Calculated properties

Compound & Symmetry & Case & Theory & Remark & Result \\
\hline
ordered W$_{0.25}$Mo$_{0.75}$TeS & P-6m2, hexagonal & - & r2SCAN+rVV10 & - & plasma frequency 0.63 eV; rms Fermi velocity 1.81 ×10⁵ m/s; resistivity times mean free path 253 ×10⁻¹⁶ Ω m²; lowest plasma frequency 0.01 eV; highest plasma frequency 0.77 eV; resistivity times mean free path along best axis 169 ×10⁻¹⁶ Ω m² \\
CeMg$_2$H$_7$ & P4$_1$2$_1$2, tetragonal & 300 K & DFT (r2SCAN) & - & frequency below which heat is carried in 100 nm grains (50%) 73 cm-1; frequency below which heat is carried in 100 nm grains (90%) 204 cm-1 \\
NaGdCl4 & P-1 & - & r2SCAN+rVV10 & - & calculated band gap 3.91 eV \\
C$_{10}$H$_{12}$Cl$_4$MnN$_2$ & P-1, triclinic & - & r2SCAN+rVV10 & - & electron density of states mass 8.4 m_e; effective density of conduction states at 300 K 6.1e+20 per cm³; distance to the next conduction band of its spin 0.01 eV; distance to the conduction bottom of the other spin 0.00 eV; hole mass 47 m_e; hole density of states mass 8.7 m_e \\
YPd$_2$Sb & Fm-3m, cubic & - & DFT (r2SCAN) & elastically unstable & density 9.05 g/cm³ \\
AgInGeTe$_4$ & I-4, tetragonal & $\mathrm{Sr_{Ag}}$ & r2SCAN+rVV10 with HSE06 band edges & further charges may be stable & transition level above valence band (+1/0) 1.31 eV; transition level below conduction band (+1/0) 0.04 eV \\
MnAlBr$_6$ & C2/m, monoclinic & - & r2SCAN+U+rVV10 & - & energy above hull 86 meV/atom; density 4.10 g/cm³ \\
C6H6O3 & P-1 & - & r2SCAN+SOC & - & r2SCAN gap with the coupling 2.98 eV \\